Q: What does r2SCAN give for KHg4Ga5Se6S6 in P1?
A: The cohesive energy is 2.92 eV/atom.

Task: estimate the r2SCAN+rVV10 result for Rh₃LaBa₇ in R3m, no. 160.
Answer: cohesive energy 3.64 eV/atom and density 4.83 g/cm³

Q: What does r2SCAN give for Mg₂Ca₃Sr₂ in Cmmm, no. 65?
A: The cohesive energy is 1.90 eV/atom and the density is 2.02 g/cm³.

Q: What does r2SCAN give for Y₂La in P3̄m1, no. 164?
A: The cohesive energy is 4.02 eV/atom and the density is 5.02 g/cm³.

Q: What does r2SCAN give for FeBON in Pmc2₁, no. 26?
A: The cohesive energy is 5.76 eV/atom and the density is 4.99 g/cm³.

Q: What does r2SCAN give for NpNaKO₃ in P2₁/m, no. 11?
A: The cohesive energy is 5.06 eV/atom, the density is 5.84 g/cm³ and the formation energy with spin-orbit coupling is -2.569 eV/atom.

Task: estimate the r2SCAN result for ordered Ba₀.₁₂₅Sr₀.₅Ca₀.₃₇₅ in P4/mmm, no. 123.
Answer: cohesive energy 1.90 eV/atom and density 2.44 g/cm³

Q: What does AFQMC give for GaAgO₂ in P3m1, no. 156?
A: The cohesive energy is 4.201 eV/atom.

Q: What does r2SCAN give for Zr₂PuF₁₁ in Ibam, no. 72?
A: The cohesive energy is 5.79 eV/atom, the density is 4.87 g/cm³ and the formation energy with spin-orbit coupling is -4.044 eV/atom.

Task: estimate the r2SCAN+rVV10 result for AgH₂I₃ in P1̄, no. 2.
Answer: cohesive energy 2.09 eV/atom, density 4.73 g/cm³ and formation energy with spin-orbit coupling -0.045 eV/atom

Task: estimate the r2SCAN+rVV10 result for PuKCl₆ in C2/m, no. 12.
Answer: cohesive energy 3.47 eV/atom, density 3.52 g/cm³ and formation energy with spin-orbit coupling -1.954 eV/atom

Q: What does r2SCAN give for NpPa₃K₄N₈ in R3̄m, no. 166?
A: The cohesive energy is 5.39 eV/atom, the density is 7.02 g/cm³ and the formation energy with spin-orbit coupling is -1.345 eV/atom.

Q: What does r2SCAN give for Eu₃B₂O₆ in C2/c, no. 15?
A: The cohesive energy is 6.32 eV/atom and the density is 6.43 g/cm³.
In the lab, Eu3B2O6 (rhombohedral, R-3c) shows a density of 6.31 g/cm³ (single crystal).